Ag₃Hg₂In₃Te₈ (P-4) by r2SCAN+rVV10 → mean onsite force constant of the silver atoms 52 N/m, mean onsite force constant of the mercury atoms 61 N/m, mean onsite force constant of the indium atoms 111 N/m, mean onsite force constant of the tellurium atoms 107 N/m
Cu₂InGaO₄ (P-3m1) by r2SCAN → mean onsite force constant of the copper atoms 169 N/m, mean onsite force constant of the indium atoms 330 N/m, mean onsite force constant of the gallium atoms 205 N/m, mean onsite force constant of the oxygen atoms 227 N/m